{"compound": "Sr2CuZn2P3", "space_group": "P63/mmc, #194", "method": "r²SCAN", "B/G": 1.45, "speed of sound (longitudinal) [km s⁻¹]": 5.40, "transverse sound velocity [km s⁻¹]": 3.24, "Debye-averaged speed of sound [km s⁻¹]": 3.59, "Debye temperature (Θ_D) [K]": 390, "theoretical minimum κ_L [W/mK]": 0.88}
{"compound": "Mg2FeTaO6", "space_group": "R3, #146", "method": "r²SCAN+U", "B/G": 1.98, "speed of sound (longitudinal) [km s⁻¹]": 7.08, "transverse sound velocity [km s⁻¹]": 3.88, "Debye-averaged speed of sound [km s⁻¹]": 4.33, "Debye temperature (Θ_D) [K]": 587, "theoretical minimum κ_L [W/mK]": 1.7}
{"compound": "CeScS3", "space_group": "Pnma, #62", "method": "r²SCAN", "B/G": 2.04, "speed of sound (longitudinal) [km s⁻¹]": 5.56, "transverse sound velocity [km s⁻¹]": 3.02, "Debye-averaged speed of sound [km s⁻¹]": 3.37, "Debye temperature (Θ_D) [K]": 356, "theoretical minimum κ_L [W/mK]": 0.81}
{"compound": "La3FeAlS7", "space_group": "P63, #173", "method": "r²SCAN", "B/G": 2.29, "speed of sound (longitudinal) [km s⁻¹]": 4.66, "transverse sound velocity [km s⁻¹]": 2.45, "Debye-averaged speed of sound [km s⁻¹]": 2.74, "Debye temperature (Θ_D) [K]": 287, "theoretical minimum κ_L [W/mK]": 0.66}
{"compound": "MoSb2O6", "space_group": "P-1, #2", "method": "r²SCAN", "B/G": 1.44, "speed of sound (longitudinal) [km s⁻¹]": 4.05, "transverse sound velocity [km s⁻¹]": 2.43, "Debye-averaged speed of sound [km s⁻¹]": 2.69, "Debye temperature (Θ_D) [K]": 329, "theoretical minimum κ_L [W/mK]": 0.84}
{"compound": "Na4AgBr5", "space_group": "Immm, #71", "method": "r²SCAN+rVV10", "B/G": 2.04, "speed of sound (longitudinal) [km s⁻¹]": 3.42, "transverse sound velocity [km s⁻¹]": 1.86, "Debye-averaged speed of sound [km s⁻¹]": 2.08, "Debye temperature (Θ_D) [K]": 211, "theoretical minimum κ_L [W/mK]": 0.46}
{"compound": "K3Cu8S6", "space_group": "C2/m, #12", "method": "r²SCAN", "remark": "metallic, and in good metals electrons carry most of the heat", "B/G": 2.45, "speed of sound (longitudinal) [km s⁻¹]": 3.95, "transverse sound velocity [km s⁻¹]": 2.03, "Debye-averaged speed of sound [km s⁻¹]": 2.28, "Debye temperature (Θ_D) [K]": 257, "theoretical minimum κ_L [W/mK]": 0.64}
{"compound": "InI", "space_group": "Cmcm, #63", "method": "r²SCAN+rVV10", "B/G": 1.74, "speed of sound (longitudinal) [km s⁻¹]": 2.45, "transverse sound velocity [km s⁻¹]": 1.40, "Debye-averaged speed of sound [km s⁻¹]": 1.55, "Debye temperature (Θ_D) [K]": 140, "theoretical minimum κ_L [W/mK]": 0.27}
{"compound": "SrAg3O4", "space_group": "Pm-3n, #223", "method": "r²SCAN", "remark": "metallic, and in good metals electrons carry most of the heat", "B/G": 3.81, "speed of sound (longitudinal) [km s⁻¹]": 4.96, "transverse sound velocity [km s⁻¹]": 2.19, "Debye-averaged speed of sound [km s⁻¹]": 2.47, "Debye temperature (Θ_D) [K]": 305, "theoretical minimum κ_L [W/mK]": 0.90}
{"compound": "In6S7", "space_group": "P21/m", "method": "r²SCAN", "B/G": 2.00, "speed of sound (longitudinal) [km s⁻¹]": 3.86, "transverse sound velocity [km s⁻¹]": 2.11, "Debye-averaged speed of sound [km s⁻¹]": 2.36, "Debye temperature (Θ_D) [K]": 245, "theoretical minimum κ_L [W/mK]": 0.55}
{"compound": "NbMn4Ga", "space_group": "F-43m, #216", "method": "r²SCAN", "remark": "metallic, and in good metals electrons carry most of the heat", "B/G": 1.54, "speed of sound (longitudinal) [km s⁻¹]": 5.24, "transverse sound velocity [km s⁻¹]": 3.09, "Debye-averaged speed of sound [km s⁻¹]": 3.43, "Debye temperature (Θ_D) [K]": 429, "theoretical minimum κ_L [W/mK]": 1.1}
{"compound": "Y4ScMg3", "space_group": "P4/mmm, #123", "method": "r²SCAN", "remark": "metallic, and in good metals electrons carry most of the heat", "B/G": 1.80, "speed of sound (longitudinal) [km s⁻¹]": 4.62, "transverse sound velocity [km s⁻¹]": 2.61, "Debye-averaged speed of sound [km s⁻¹]": 2.90, "Debye temperature (Θ_D) [K]": 284, "theoretical minimum κ_L [W/mK]": 0.59}
{"compound": "Mg4Pd3As", "space_group": "R-3m, #166", "method": "r²SCAN", "remark": "metallic, and in good metals electrons carry most of the heat", "B/G": 4.34, "speed of sound (longitudinal) [km s⁻¹]": 4.24, "transverse sound velocity [km s⁻¹]": 1.78, "Debye-averaged speed of sound [km s⁻¹]": 2.01, "Debye temperature (Θ_D) [K]": 235, "theoretical minimum κ_L [W/mK]": 0.67}
{"compound": "SrCu6Ge2", "space_group": "P4/mmm, #123", "method": "r²SCAN", "remark": "metallic, and in good metals electrons carry most of the heat", "B/G": 1.98, "speed of sound (longitudinal) [km s⁻¹]": 4.60, "transverse sound velocity [km s⁻¹]": 2.53, "Debye-averaged speed of sound [km s⁻¹]": 2.82, "Debye temperature (Θ_D) [K]": 337, "theoretical minimum κ_L [W/mK]": 0.87}
{"compound": "LiRuO2", "space_group": "Pnnm", "method": "r²SCAN", "remark": "metallic, and in good metals electrons carry most of the heat", "B/G": 1.82, "speed of sound (longitudinal) [km s⁻¹]": 7.41, "transverse sound velocity [km s⁻¹]": 4.18, "Debye-averaged speed of sound [km s⁻¹]": 4.65, "Debye temperature (Θ_D) [K]": 673, "theoretical minimum κ_L [W/mK]": 2.1}
{"compound": "CaNi4Au8", "space_group": "I4/mmm, #139", "method": "r²SCAN", "remark": "metallic, and in good metals electrons carry most of the heat", "B/G": 2.87, "speed of sound (longitudinal) [km s⁻¹]": 3.43, "transverse sound velocity [km s⁻¹]": 1.67, "Debye-averaged speed of sound [km s⁻¹]": 1.88, "Debye temperature (Θ_D) [K]": 221, "theoretical minimum κ_L [W/mK]": 0.59}
{"compound": "Sc2V3Si4", "space_group": "P41212", "method": "r²SCAN", "remark": "metallic, and in good metals electrons carry most of the heat", "B/G": 1.31, "speed of sound (longitudinal) [km s⁻¹]": 8.17, "transverse sound velocity [km s⁻¹]": 5.03, "Debye-averaged speed of sound [km s⁻¹]": 5.55, "Debye temperature (Θ_D) [K]": 672, "theoretical minimum κ_L [W/mK]": 1.7}
{"compound": "Sr2GaSbSe5", "space_group": "Cmc21, #36", "method": "r²SCAN+rVV10", "B/G": 2.05, "speed of sound (longitudinal) [km s⁻¹]": 3.78, "transverse sound velocity [km s⁻¹]": 2.05, "Debye-averaged speed of sound [km s⁻¹]": 2.29, "Debye temperature (Θ_D) [K]": 228, "theoretical minimum κ_L [W/mK]": 0.49}
{"compound": "SrInGa", "space_group": "C2/m, #12", "method": "r²SCAN", "remark": "metallic, and in good metals electrons carry most of the heat", "B/G": 1.59, "speed of sound (longitudinal) [km s⁻¹]": 3.74, "transverse sound velocity [km s⁻¹]": 2.19, "Debye-averaged speed of sound [km s⁻¹]": 2.42, "Debye temperature (Θ_D) [K]": 242, "theoretical minimum κ_L [W/mK]": 0.51}
{"compound": "Ca3Pt3Al8", "space_group": "C2/m, #12", "method": "r²SCAN", "remark": "metallic, and in good metals electrons carry most of the heat", "B/G": 2.04, "speed of sound (longitudinal) [km s⁻¹]": 5.14, "transverse sound velocity [km s⁻¹]": 2.80, "Debye-averaged speed of sound [km s⁻¹]": 3.12, "Debye temperature (Θ_D) [K]": 351, "theoretical minimum κ_L [W/mK]": 0.85}
{"compound": "quadruple perovskite CaCu3Fe4O12", "space_group": "Im-3, #204", "method": "r²SCAN+U", "remark": "metallic, and in good metals electrons carry most of the heat", "B/G": 2.09, "speed of sound (longitudinal) [km s⁻¹]": 7.78, "transverse sound velocity [km s⁻¹]": 4.21, "Debye-averaged speed of sound [km s⁻¹]": 4.69, "Debye temperature (Θ_D) [K]": 651, "theoretical minimum κ_L [W/mK]": 2.0}
{"compound": "Y5ScS6", "space_group": "C2/m", "method": "r²SCAN", "remark": "metallic, and in good metals electrons carry most of the heat", "B/G": 2.04, "speed of sound (longitudinal) [km s⁻¹]": 6.00, "transverse sound velocity [km s⁻¹]": 3.27, "Debye-averaged speed of sound [km s⁻¹]": 3.65, "Debye temperature (Θ_D) [K]": 396, "theoretical minimum κ_L [W/mK]": 0.93}
{"compound": "CeMoBO6", "space_group": "P21/c, #14", "method": "r²SCAN+U", "B/G": 2.37, "speed of sound (longitudinal) [km s⁻¹]": 5.32, "transverse sound velocity [km s⁻¹]": 2.76, "Debye-averaged speed of sound [km s⁻¹]": 3.09, "Debye temperature (Θ_D) [K]": 395, "theoretical minimum κ_L [W/mK]": 1.1}
{"compound": "Y3AlC", "space_group": "Pm-3m", "method": "r²SCAN", "remark": "metallic, and in good metals electrons carry most of the heat", "B/G": 1.20, "speed of sound (longitudinal) [km s⁻¹]": 6.37, "transverse sound velocity [km s⁻¹]": 4.00, "Debye-averaged speed of sound [km s⁻¹]": 4.40, "Debye temperature (Θ_D) [K]": 459, "theoretical minimum κ_L [W/mK]": 0.98}
{"compound": "CaIn3Bi4", "space_group": "C2/m", "method": "r²SCAN+rVV10", "remark": "metallic, and in good metals electrons carry most of the heat", "B/G": 4.05, "speed of sound (longitudinal) [km s⁻¹]": 2.65, "transverse sound velocity [km s⁻¹]": 1.14, "Debye-averaged speed of sound [km s⁻¹]": 1.29, "Debye temperature (Θ_D) [K]": 125, "theoretical minimum κ_L [W/mK]": 0.29}
{"compound": "SrMg2PtAu", "space_group": "I4mm, #107", "method": "r²SCAN", "remark": "metallic, and in good metals electrons carry most of the heat", "B/G": 2.72, "speed of sound (longitudinal) [km s⁻¹]": 3.54, "transverse sound velocity [km s⁻¹]": 1.76, "Debye-averaged speed of sound [km s⁻¹]": 1.97, "Debye temperature (Θ_D) [K]": 208, "theoretical minimum κ_L [W/mK]": 0.49}
{"compound": "C8H4O6U", "space_group": "C2/c, #15", "method": "r²SCAN+rVV10", "B/G": 2.84, "speed of sound (longitudinal) [km s⁻¹]": 3.57, "transverse sound velocity [km s⁻¹]": 1.75, "Debye-averaged speed of sound [km s⁻¹]": 1.96, "Debye temperature (Θ_D) [K]": 259, "theoretical minimum κ_L [W/mK]": 0.78}
{"compound": "KPO3NH3", "space_group": "P21/c", "method": "r²SCAN", "B/G": 1.97, "speed of sound (longitudinal) [km s⁻¹]": 5.17, "transverse sound velocity [km s⁻¹]": 2.85, "Debye-averaged speed of sound [km s⁻¹]": 3.17, "Debye temperature (Θ_D) [K]": 413, "theoretical minimum κ_L [W/mK]": 1.2}
{"compound": "Mg3InN", "space_group": "Pm-3m", "method": "r²SCAN", "remark": "metallic, and in good metals electrons carry most of the heat", "B/G": 1.51, "speed of sound (longitudinal) [km s⁻¹]": 5.97, "transverse sound velocity [km s⁻¹]": 3.54, "Debye-averaged speed of sound [km s⁻¹]": 3.92, "Debye temperature (Θ_D) [K]": 458, "theoretical minimum κ_L [W/mK]": 1.1}
{"compound": "SrCaHf2O6", "space_group": "Imm2, #44", "method": "r²SCAN", "B/G": 1.84, "speed of sound (longitudinal) [km s⁻¹]": 6.34, "transverse sound velocity [km s⁻¹]": 3.56, "Debye-averaged speed of sound [km s⁻¹]": 3.96, "Debye temperature (Θ_D) [K]": 498, "theoretical minimum κ_L [W/mK]": 1.3}
{"compound": "ordered Mg0.2Cd0.8O", "space_group": "I4/mmm, #139", "method": "r²SCAN", "B/G": 2.53, "speed of sound (longitudinal) [km s⁻¹]": 5.56, "transverse sound velocity [km s⁻¹]": 2.83, "Debye-averaged speed of sound [km s⁻¹]": 3.17, "Debye temperature (Θ_D) [K]": 407, "theoretical minimum κ_L [W/mK]": 1.2}
{"compound": "La6CoSn2", "space_group": "Fm-3m, #225", "method": "r²SCAN", "remark": "metallic, and in good metals electrons carry most of the heat", "B/G": 1.73, "speed of sound (longitudinal) [km s⁻¹]": 3.26, "transverse sound velocity [km s⁻¹]": 1.86, "Debye-averaged speed of sound [km s⁻¹]": 2.07, "Debye temperature (Θ_D) [K]": 196, "theoretical minimum κ_L [W/mK]": 0.39}